Simulation summary

[r2SCAN with HSE06 band edges] Al6Ge5 in R-3c, In on Ge's site, site 12c at 0 0 0.14: (0/−) thermodynamic transition level above the valence band edge = 0.00 eV, (0/−) thermodynamic transition level below the conduction band edge = 0.82 eV
[PBEsol] hexagonal H₃LaO₃, neutral point defect V_H, 28-site supercell: calculated maximum gap around the Fermi energy = 3.569 eV, calculated energy separation between the highest filled and lowest empty states = 0.031 eV
[r2SCAN] Y3Zn4Ga4 in Immm, (100) surface, ending in Y3Zn4Ga4 over Y3Zn4Ga4: workfunction = 4.03 eV
[r2SCAN+rVV10] amorphous B56Al44 oxynitride with 19% N (remark: a learned potential made the glass): mass density = 2.551 g/cc, E = 114 GPa, mean cationic coordination number ⟨CN⟩ = 3.68, average bond distance = 1.631 angstrom, energy of formation ΔEf = -2.45 eV/atom
[r2SCAN] tetragonal Ga₅IrSc in #123: interband ε2 averaged over 800–2500 nm = 32
[r2SCAN+rVV10] monoclinic EuI₄Pb in #10: formation energy per atom = -1.29 eV/atom
[r2SCAN+rVV10] CaNb₂O₄ (010) covered by As₂Te₃ (001): work of separation = 0.990 J m⁻², smallest cross-interface atomic separation = 2.98 angstrom, interface dipole Δ = 2.14 eV
[r2SCAN] monoclinic SiP2O7 in P21/c: Si a-axis RMS displacement at 298 K = 0.056 angstrom, RMS atomic displacement (Si, b axis, 298 K) = 0.059 angstrom, Si c-axis RMS displacement at 298 K = 0.059 angstrom, P a-axis RMS displacement at 298 K = 0.056 angstrom, RMS atomic displacement (P, b axis, 298 K) = 0.055 angstrom, P c-axis RMS displacement at 298 K = 0.054 angstrom
[HSE06] triclinic C₆H₆N₂O₅ in #2: calculated band gap = 3.85 eV
[PBEsol] orthorhombic ordered Hg₀.₂₅Cd₀.₇₅Te in #25: formation energy per atom = -0.32 eV/atom
[r2SCAN] orthorhombic Gd₂MnO₇Sb in #74, 121Sb Mössbauer spectrum: chemical isomer shift of antimony with respect to InSb = 7.76 mm/s, signed quadrupole coupling constant (QCC) of Sb = -6.54 mm/s, principal EFG component Vzz at the Sb site = 14.9 ×10²¹ V/m², electric field gradient asymmetry η at the antimony nucleus = 0.34
[r2SCAN+rVV10 shifted to the HSE06 gap] cubic AmBr₆Fr₂Li in #225: refractive index in the long-wavelength limit = 1.80, ε_inf = 3.22, refractive index at a wavelength of 589 nm = 1.85, photon energy hν at the 1 per micron onset of direct absorption = 2.51 eV, calculated absorption onset energy minus bandgap = 0.10 eV, photon energy hν at the 10 per micron onset of direct absorption = 6.09 eV